Calculated properties

crystal, space group, functional, result
Li4LuSc3C2O4, R3m, r²SCAN, cell volume V (hexagonal axes) 445.2 Å³; number of formula units Z 3
V4Mn intermetallic, "I4/m, No. 87", PET-OMat-S (machine-learned potential), cell volume V (10 atoms) 127.6 Å³; volume per atom 12.76 Å³
rubidium lithium zirconium sulfide (Rb2Li2ZrS4), "P1, No. 1", GGA-PBEsol, cell volume V 468.6 Å³; number of formula units Z 2
Mg2Si, P4/nmm, r²SCAN, cell volume V (6 atoms) 119.5 Å³; volume per atom 19.91 Å³
hafnium niobium carbide (HfNbC2), "R-3m, No. 166", GGA-PBE, cell volume V (hexagonal axes) 142.3 Å³; number of formula units Z 3
calcium vanadium nitride (Ca7V3N9), "P-1, No. 2", r²SCAN, cell volume V (Z = 2) 547.6 Å³; volume per atom 14.41 Å³
Fe3IrPt3Ni5 intermetallic, "Pmmm, No. 47", MACE-MPA-0 (machine-learned potential), cell volume V (Z = 1) 155.0 Å³
B2 BiIn, -, MACE-MPA-0 (machine-learned potential), cell volume V 58.83 Å³; number of atoms in the cell 2; volume per atom 29.42 Å³
ordered Hf0.25Ti0.25Zr0.5O2, "P-1, No. 2", GGA-PBEsol, cell volume V (12 atoms) 144.2 Å³
SiZrTa2O8, P-4m2, MACE-MPA-0 (machine-learned potential), cell volume V 128.5 Å³; number of atoms in the cell 12
Br2CsH, "I4/mcm, No. 140", HSE, cell volume V 576.7 Å³; number of formula units Z 4; volume per atom 36.04 Å³
Y3Ni2In, Amm2, r²SCAN, cell volume V 270.6 Å³; number of formula units Z 2
hafnium titanium oxide (HfTiO), "P3m1, No. 156", LDA, cell volume V 39.50 Å³; number of atoms in the cell 3
HfNb2CN2, Imm2, PET-OMat-S (machine-learned potential), cell volume V 137.8 Å³; number of formula units Z 2
Sr2Mg6IrPt intermetallic, "Fm-3m, No. 225", r²SCAN, cell volume V (40 atoms) 1047 Å³; volume per atom 26.17 Å³
Pt3Cd2Zn intermetallic, "P4/mmm, No. 123", r²SCAN, cell volume V (6 atoms) 96.24 Å³; volume per atom 16.04 Å³
B2FeO6Sn, "R-3, No. 148", r²SCAN+U, cell volume V (hexagonal axes) 296.1 Å³; number of formula units Z 3; volume per atom 9.870 Å³
zinc nickel cobalt fluoride (ZnNiCoF6), "P-31c, No. 163", r²SCAN+U, cell volume V (18 atoms) 201.2 Å³
copper indium aluminum telluride (CuInAlTe4), "P-3m1, No. 164", r²SCAN+rVV10, cell volume V (Z = 2) 418.7 Å³; volume per atom 29.91 Å³
gadolinium chloride (GdCl3), "R-3c, No. 167", r²SCAN, cell volume V (hexagonal axes) 705.6 Å³; number of formula units Z 6
Rh2GeSb, P21/m, r²SCAN, cell volume V (Z = 2) 135.7 Å³; volume per atom 16.96 Å³
lithium magnesium platinum arsenide (LiMgPtAs), "F-43m, No. 216", r²SCAN, cell volume V 244.1 Å³; number of atoms in the cell 16; volume per atom 15.26 Å³
indium gallium sulfide (InGa3S5), "P1, No. 1", r²SCAN+rVV10, cell volume V (Z = 2) 419.4 Å³
cobalt iron sulfide (Co4Fe3S8), "P222, No. 16", r²SCAN, cell volume V (15 atoms) 285.5 Å³; volume per atom 19.03 Å³